First-principles data

Q: What does HSE06+D3 give for HgZn<sub>2</sub>S<sub>3</sub>HCl in P2<sub>1</sub>/m, No. 11?
A: The net moment is 0.00 μB per formula unit.

Q: What does HISS give for GdPd₂Ge₂ in Fmmm, no. 69 (remark: another spin order may be lower)?
A: The total magnetic moment is 7.17 μB/formula unit.

Task: estimate the r2SCANh result for GaBiO<sub>3</sub> in Pcca, No. 54.
Answer: total magnetic moment 0.00 μB/formula unit

Q: What does GGA-PBEsol give for Cu<sub>3</sub>Co<sub>3</sub>FeMo in P-4m2, No. 115 (remark: another spin order may be lower)?
A: The magnetic moment is 4.37 μB/formula unit.

Q: What does r2SCAN+U give for CrZnTl<sub>2</sub>F<sub>6</sub> in P4/mmm, No. 123?
A: The net magnetic moment per formula unit is 0.00 μB.

Q: What does r²SCAN give for Ga<sub>3</sub>Co<sub>2</sub>Ho in Cmcm, No. 63 (remark: 4f moments left out)?
A: The net magnetic moment is 0.00 μB/formula unit.

Q: What does r2SCAN+U+rVV10 give for NiRh2F12 in P-1?
A: The net moment per formula unit is 0.00 μB.

Q: What does LDA (VWN) give for NiCo<sub>2</sub>Fe<sub>3</sub> in P4/mmm, No. 123?
A: The net moment is 12.31 μB per formula unit.

Task: estimate the r2SCAN+rVV10 result for ZnHgSe<sub>2</sub> in Pna2<sub>1</sub>, No. 33.
Answer: magnetic moment 0.00 μB per formula unit

Task: estimate the r²SCAN result for Ru<sub>2</sub>RbO<sub>6</sub> in P6<sub>3</sub>/mcm, No. 193.
Answer: magnetic moment 0.00 μB/formula unit

Q: What does GGA-PBE give for Fe<sub>3</sub>WMo<sub>2</sub>Ge<sub>2</sub> in Pmm2, No. 25 (remark: another spin order may be lower)?
A: The total magnetic moment per formula unit is 6.07 μB.

Q: What does r²SCAN give for Ta<sub>6</sub>N<sub>2</sub>H in P-31m, No. 162?
A: The total spin moment per formula unit is 0.00 μB.